Simulation summary

- As2Te2Se (R-3m, No. 166): r2SCAN + SOC (remark: The undoped crystal's own electrons and holes change the coefficient by 10 μV/K or more up to 10¹⁸ per cm³ at 600 K and up to 10¹⁹ at 900 K, and the second set's often at heavier doping and lower temperature too. Those values, of which some even have their sign reversed, hang on the gap, and on giving electrons and holes the same relaxation time. r2SCAN usually makes a gap too narrow. HSE06 gives these bands a gap of 0.61 eV) 300 K conductivity-to-relaxation-time ratio (undoped) 0.00046 ×10¹⁸ per Ω m s, 600 K conductivity-to-relaxation-time ratio (undoped) 0.099 ×10¹⁸ per Ω m s, 900 K conductivity-to-relaxation-time ratio (undoped) 0.86 ×10¹⁸ per Ω m s
- HfNiSi (Pnma, No. 62): HSE06 + SOC c-axis electrical conductivity per relaxation time σ/τ of the undoped material at room temperature 24 ×10¹⁸ per Ω m s, c-axis electrical conductivity per relaxation time σ/τ of the undoped material at 600 K 25 ×10¹⁸ per Ω m s, c-axis electrical conductivity per relaxation time σ/τ of the undoped material at 900 K 30 ×10¹⁸ per Ω m s
- CaZnAs (C2/m, No. 12): HSE06 + SOC undoped electrical conductivity over relaxation time along the best-conducting direction at 600 K 0.0048 ×10¹⁸ per Ω m s, undoped electrical conductivity over relaxation time along the best-conducting direction at 900 K 0.10 ×10¹⁸ per Ω m s, σ_2/τ (undoped, 600 K) 0.0040 ×10¹⁸ per Ω m s, σ_2/τ (undoped, 900 K) 0.083 ×10¹⁸ per Ω m s, smallest eigenvalue of the σ/τ tensor at zero doping and 600 K 0.0016 ×10¹⁸ per Ω m s, smallest eigenvalue of the σ/τ tensor at zero doping and 900 K 0.039 ×10¹⁸ per Ω m s
- Ca5P8 (C2/m, No. 12): r2SCAN + SOC 900 K conductivity-to-relaxation-time ratio (undoped) 0.0021 ×10¹⁸ per Ω m s
- WMo3Te2Se6 (P3m1): r2SCAN + SOC (remark: The undoped crystal's own electrons and holes change the coefficient by 10 μV/K or more up to 10¹⁸ per cm³ at 600 K and up to 10²⁰ at 900 K, and the second set's often at heavier doping and lower temperature too. Those values, of which some even have their sign reversed, hang on the gap, and on giving electrons and holes the same relaxation time. r2SCAN usually makes a gap too narrow. HSE06 gives these bands a gap of 0.83 eV) 300 K conductivity-to-relaxation-time ratio (undoped) 5e-05 ×10¹⁸ per Ω m s, 600 K conductivity-to-relaxation-time ratio (undoped) 0.034 ×10¹⁸ per Ω m s, 900 K conductivity-to-relaxation-time ratio (undoped) 0.36 ×10¹⁸ per Ω m s
- Ag3Sc3ZrS8 (R-3m, No. 166): r2SCAN + SOC 900 K conductivity-to-relaxation-time ratio (undoped) 0.0027 ×10¹⁸ per Ω m s
- ordered Hg0.5Cd0.5S (P-4m2, No. 115): r2SCAN + SOC (remark: The undoped crystal's own electrons and holes change the coefficient by 10 μV/K or more up to 10¹⁸ per cm³ at 600 K and up to 10¹⁹ at 900 K, and the second set's often at heavier doping and lower temperature too. Those values, of which some even have their sign reversed, hang on the gap, and on giving electrons and holes the same relaxation time. r2SCAN usually makes a gap too narrow. HSE06 gives these bands a gap of 1.22 eV) a-axis electrical conductivity per relaxation time σ/τ of the undoped material at 600 K 0.012 ×10¹⁸ per Ω m s, a-axis electrical conductivity per relaxation time σ/τ of the undoped material at 900 K 0.16 ×10¹⁸ per Ω m s, c-axis electrical conductivity per relaxation time σ/τ of the undoped material at 600 K 0.012 ×10¹⁸ per Ω m s, c-axis electrical conductivity per relaxation time σ/τ of the undoped material at 900 K 0.16 ×10¹⁸ per Ω m s
- KCdSb (P4/nmm, No. 129): HSE06 + SOC a-axis electrical conductivity per relaxation time σ/τ of the undoped material at room temperature 0.24 ×10¹⁸ per Ω m s, a-axis electrical conductivity per relaxation time σ/τ of the undoped material at 600 K 2.3 ×10¹⁸ per Ω m s, a-axis electrical conductivity per relaxation time σ/τ of the undoped material at 900 K 5.9 ×10¹⁸ per Ω m s
- Ba3AlP3 (Cmce, No. 64): HSE06 + SOC 900 K conductivity-to-relaxation-time ratio (undoped) 0.0022 ×10¹⁸ per Ω m s
- Cd2Sn2Sb3P (C2): r2SCAN + SOC (remark: The undoped crystal's own electrons and holes change the coefficient by 10 μV/K or more up to 10¹⁸ per cm³ at 300 K, up to 10¹⁹ at 600 K and up to 10²⁰ at 900 K, and the second set's often at heavier doping and lower temperature too. Those values, of which some even have their sign reversed, hang on the gap, and on giving electrons and holes the same relaxation time. r2SCAN usually makes a gap too narrow. HSE06 gives these bands a gap of 0.26 eV) smallest eigenvalue of the σ/τ tensor at zero doping and 300 K 0.19 ×10¹⁸ per Ω m s, smallest eigenvalue of the σ/τ tensor at zero doping and 600 K 0.67 ×10¹⁸ per Ω m s, smallest eigenvalue of the σ/τ tensor at zero doping and 900 K 1.4 ×10¹⁸ per Ω m s
- Ge2TeSe (R-3m): r2SCAN + SOC (remark: The undoped crystal's own electrons and holes change the coefficient by 10 μV/K or more up to 10¹⁸ per cm³ at 600 K and up to 10¹⁹ at 900 K, and the second set's often at heavier doping and lower temperature too. Those values hang on the gap, and on giving electrons and holes the same relaxation time. r2SCAN usually makes a gap too narrow. HSE06 gives these bands a gap of 0.44 eV) 300 K conductivity-to-relaxation-time ratio (undoped) 0.068 ×10¹⁸ per Ω m s, 600 K conductivity-to-relaxation-time ratio (undoped) 1.3 ×10¹⁸ per Ω m s, 900 K conductivity-to-relaxation-time ratio (undoped) 5.5 ×10¹⁸ per Ω m s
- WMo2Se2S4 (P3m1, No. 156): HSE06 + SOC 600 K conductivity-to-relaxation-time ratio (undoped) 0.00019 ×10¹⁸ per Ω m s, 900 K conductivity-to-relaxation-time ratio (undoped) 0.0099 ×10¹⁸ per Ω m s
- Sc3InS6 (R3): r2SCAN + SOC 900 K conductivity-to-relaxation-time ratio (undoped) 0.00018 ×10¹⁸ per Ω m s
- LiSr2Si3 (Fddd, No. 70): r2SCAN + SOC (remark: The undoped crystal's own electrons and holes change the coefficient by 10 μV/K or more up to 10²⁰ per cm³ at 300 K, up to 10²⁰ at 600 K and up to 10²¹ at 900 K, and the second set's often at heavier doping and lower temperature too. Those values, of which some even have their sign reversed, hang on the gap, and on giving electrons and holes the same relaxation time. r2SCAN usually makes a gap too narrow. HSE06 gives these bands no gap) a-axis electrical conductivity per relaxation time σ/τ of the undoped material at room temperature 2.0 ×10¹⁸ per Ω m s, a-axis electrical conductivity per relaxation time σ/τ of the undoped material at 600 K 6.7 ×10¹⁸ per Ω m s, a-axis electrical conductivity per relaxation time σ/τ of the undoped material at 900 K 12 ×10¹⁸ per Ω m s, intrinsic σ/τ along b at room temperature 3.4 ×10¹⁸ per Ω m s, intrinsic σ/τ along b at 600 K 10 ×10¹⁸ per Ω m s, intrinsic σ/τ along b at 900 K 18 ×10¹⁸ per Ω m s
- NiRhAs (P4/nmm): r2SCAN + SOC (remark: The undoped crystal's own electrons and holes change the coefficient by 10 μV/K or more up to 10²¹ per cm³ at 300 K, up to 10²¹ at 600 K and up to 10²¹ at 900 K, and the second set's often at heavier doping and lower temperature too. Those values, of which some even have their sign reversed, hang on the overlap, and on giving electrons and holes the same relaxation time. r2SCAN can close a real gap. HSE06 gives these bands no gap) 300 K conductivity-to-relaxation-time ratio (undoped) 220 ×10¹⁸ per Ω m s, 600 K conductivity-to-relaxation-time ratio (undoped) 220 ×10¹⁸ per Ω m s, 900 K conductivity-to-relaxation-time ratio (undoped) 220 ×10¹⁸ per Ω m s
- SiTe (Cmc21, No. 36): r2SCAN + SOC (remark: The undoped crystal's own electrons and holes change the coefficient by 10 μV/K or more up to 10¹⁸ per cm³ at 600 K and up to 10¹⁹ at 900 K, and the second set's often at heavier doping and lower temperature too. Those values, of which some even have their sign reversed, hang on the gap, and on giving electrons and holes the same relaxation time. r2SCAN usually makes a gap too narrow. HSE06 gives these bands a gap of 0.91 eV) c-axis electrical conductivity per relaxation time σ/τ of the undoped material at room temperature 4.9e-05 ×10¹⁸ per Ω m s, c-axis electrical conductivity per relaxation time σ/τ of the undoped material at 600 K 0.056 ×10¹⁸ per Ω m s, c-axis electrical conductivity per relaxation time σ/τ of the undoped material at 900 K 0.74 ×10¹⁸ per Ω m s
- C7H4N3OTl (P-1, No. 2): r2SCAN + SOC (remark: The holes are so heavy that they may hop rather than move in bands, which the calculation assumes) undoped electrical conductivity over relaxation time along the best-conducting direction at 900 K 4.1e-05 ×10¹⁸ per Ω m s, σ_2/τ (undoped, 900 K) 3.1e-05 ×10¹⁸ per Ω m s, smallest eigenvalue of the σ/τ tensor at zero doping and 900 K 1.4e-05 ×10¹⁸ per Ω m s
- AuInSnSe3 (Cmcm): HSE06 + SOC c-axis electrical conductivity per relaxation time σ/τ of the undoped material at room temperature 1.4e-05 ×10¹⁸ per Ω m s, c-axis electrical conductivity per relaxation time σ/τ of the undoped material at 600 K 0.016 ×10¹⁸ per Ω m s, c-axis electrical conductivity per relaxation time σ/τ of the undoped material at 900 K 0.20 ×10¹⁸ per Ω m s
- SnS (P-1, No. 2): HSE06 + SOC 600 K conductivity-to-relaxation-time ratio (undoped) 0.00034 ×10¹⁸ per Ω m s, 900 K conductivity-to-relaxation-time ratio (undoped) 0.016 ×10¹⁸ per Ω m s
- CaB6 (Pm-3m, No. 221): r2SCAN + SOC (remark: The undoped crystal's own electrons and holes change the coefficient by 10 μV/K or more up to 10²⁰ per cm³ at 300 K, up to 10²⁰ at 600 K and up to 10²⁰ at 900 K, and the second set's often at heavier doping and lower temperature too. Those values hang on the overlap, and on giving electrons and holes the same relaxation time. r2SCAN can close a real gap. HSE06 gives these bands a gap of 0.37 eV) 300 K conductivity-to-relaxation-time ratio (undoped) 5.9 ×10¹⁸ per Ω m s, 600 K conductivity-to-relaxation-time ratio (undoped) 11 ×10¹⁸ per Ω m s, 900 K conductivity-to-relaxation-time ratio (undoped) 17 ×10¹⁸ per Ω m s
- skutterudite IrP3 (Im-3): r2SCAN + SOC (remark: The undoped crystal's own electrons and holes change the coefficient by 10 μV/K or more up to 10¹⁸ per cm³ at 600 K and up to 10¹⁹ at 900 K, and the second set's often at heavier doping and lower temperature too. Those values hang on the gap, and on giving electrons and holes the same relaxation time. r2SCAN usually makes a gap too narrow. HSE06 gives these bands a gap of 0.78 eV) 300 K conductivity-to-relaxation-time ratio (undoped) 0.0029 ×10¹⁸ per Ω m s, 600 K conductivity-to-relaxation-time ratio (undoped) 0.25 ×10¹⁸ per Ω m s, 900 K conductivity-to-relaxation-time ratio (undoped) 1.2 ×10¹⁸ per Ω m s
- KNdTe2 (R-3m, No. 166): r2SCAN + SOC 600 K conductivity-to-relaxation-time ratio (undoped) 3.6e-05 ×10¹⁸ per Ω m s, 900 K conductivity-to-relaxation-time ratio (undoped) 0.0037 ×10¹⁸ per Ω m s
- ordered Ca2Ge0.5Si0.5 (R-3m, No. 166): r2SCAN + SOC (remark: The undoped crystal's own electrons and holes change the coefficient by 10 μV/K or more up to 10¹⁹ per cm³ at 600 K and up to 10²⁰ at 900 K, and the second set's often at heavier doping and lower temperature too. Those values, of which some even have their sign reversed, hang on the gap, and on giving electrons and holes the same relaxation time. r2SCAN usually makes a gap too narrow) 600 K conductivity-to-relaxation-time ratio (undoped) 0.017 ×10¹⁸ per Ω m s, 900 K conductivity-to-relaxation-time ratio (undoped) 0.34 ×10¹⁸ per Ω m s
- ordered BaZr0.5Ti0.5N2 (P4mm, No. 99): r2SCAN + SOC (remark: The undoped crystal's own electrons and holes change the coefficient by 10 μV/K or more up to 10¹⁸ per cm³ at 900 K, and the second set's often at heavier doping and lower temperature too. Those values hang on the gap, and on giving electrons and holes the same relaxation time. r2SCAN usually makes a gap too narrow. HSE06 gives these bands a gap of 1.86 eV) a-axis electrical conductivity per relaxation time σ/τ of the undoped material at 600 K 0.00026 ×10¹⁸ per Ω m s, a-axis electrical conductivity per relaxation time σ/τ of the undoped material at 900 K 0.018 ×10¹⁸ per Ω m s
- CaZnSn (P63/mmc, No. 194): r2SCAN + SOC (remark: The undoped crystal's own electrons and holes change the coefficient by 10 μV/K or more up to 10²⁰ per cm³ at 300 K, up to 10²⁰ at 600 K and up to 10²⁰ at 900 K, and the second set's often at heavier doping and lower temperature too. Those values, of which some even have their sign reversed, hang on the overlap, and on giving electrons and holes the same relaxation time. r2SCAN can close a real gap. HSE06 gives these bands no gap) 300 K conductivity-to-relaxation-time ratio (undoped) 47 ×10¹⁸ per Ω m s, 600 K conductivity-to-relaxation-time ratio (undoped) 49 ×10¹⁸ per Ω m s, 900 K conductivity-to-relaxation-time ratio (undoped) 53 ×10¹⁸ per Ω m s
- ordered SnTe0.2Se0.8 (C2/m, No. 12): HSE06 + SOC 300 K conductivity-to-relaxation-time ratio (undoped) 0.31 ×10¹⁸ per Ω m s, 600 K conductivity-to-relaxation-time ratio (undoped) 3.0 ×10¹⁸ per Ω m s, 900 K conductivity-to-relaxation-time ratio (undoped) 8.0 ×10¹⁸ per Ω m s
- CuAlSnSe4 (I-4, No. 82): HSE06 + SOC a-axis electrical conductivity per relaxation time σ/τ of the undoped material at 900 K 0.00049 ×10¹⁸ per Ω m s, c-axis electrical conductivity per relaxation time σ/τ of the undoped material at 900 K 0.00031 ×10¹⁸ per Ω m s
- LiNbO2 (P63/mmc): r2SCAN + SOC a-axis electrical conductivity per relaxation time σ/τ of the undoped material at 900 K 0.00019 ×10¹⁸ per Ω m s
- BaRu2Ge2 (Fddd, No. 70): r2SCAN + SOC (remark: The undoped crystal's own electrons and holes change the coefficient by 10 μV/K or more up to 10²¹ per cm³ at 300 K, up to 10²¹ at 600 K and up to 10²¹ at 900 K, and the second set's often at heavier doping and lower temperature too. Those values hang on the overlap, and on giving electrons and holes the same relaxation time. HSE06 gives these bands no gap) c-axis electrical conductivity per relaxation time σ/τ of the undoped material at room temperature 30 ×10¹⁸ per Ω m s, c-axis electrical conductivity per relaxation time σ/τ of the undoped material at 600 K 35 ×10¹⁸ per Ω m s, c-axis electrical conductivity per relaxation time σ/τ of the undoped material at 900 K 41 ×10¹⁸ per Ω m s
- Rb2C6O4Br2·2H2O (P21/c, No. 14): r2SCAN + SOC (remark: The undoped crystal's own electrons and holes change the coefficient by 10 μV/K or more up to 10¹⁸ per cm³ at 900 K, and the second set's often at heavier doping and lower temperature too. Those values hang on the gap, and on giving electrons and holes the same relaxation time. r2SCAN usually makes a gap too narrow. HSE06 gives these bands a gap of 2.29 eV) undoped electrical conductivity over relaxation time along the best-conducting direction at 900 K 0.0013 ×10¹⁸ per Ω m s, σ_2/τ (undoped, 900 K) 0.00070 ×10¹⁸ per Ω m s
- CuPtGaO4 (Imma, No. 74): r2SCAN + SOC (remark: The undoped crystal's own electrons and holes change the coefficient by 10 μV/K or more up to 10¹⁹ per cm³ at 600 K and up to 10²⁰ at 900 K, and the second set's often at heavier doping and lower temperature too. Those values, of which some even have their sign reversed, hang on the gap, and on giving electrons and holes the same relaxation time. r2SCAN usually makes a gap too narrow. HSE06 gives these bands a gap of 1.43 eV; The holes are so heavy that they may hop rather than move in bands, which the calculation assumes) c-axis electrical conductivity per relaxation time σ/τ of the undoped material at room temperature 0.00034 ×10¹⁸ per Ω m s, c-axis electrical conductivity per relaxation time σ/τ of the undoped material at 600 K 0.11 ×10¹⁸ per Ω m s, c-axis electrical conductivity per relaxation time σ/τ of the undoped material at 900 K 0.98 ×10¹⁸ per Ω m s
- Ag2HgGeTe3S (Cm, No. 8): r2SCAN + SOC (remark: The undoped crystal's own electrons and holes change the coefficient by 10 μV/K or more up to 10¹⁹ per cm³ at 600 K and up to 10²⁰ at 900 K, and the second set's often at heavier doping and lower temperature too. Those values, of which some even have their sign reversed, hang on the gap, and on giving electrons and holes the same relaxation time. r2SCAN usually makes a gap too narrow. HSE06 gives these bands a gap of 0.62 eV) 300 K conductivity-to-relaxation-time ratio (undoped) 0.0048 ×10¹⁸ per Ω m s, 600 K conductivity-to-relaxation-time ratio (undoped) 0.22 ×10¹⁸ per Ω m s, 900 K conductivity-to-relaxation-time ratio (undoped) 1.2 ×10¹⁸ per Ω m s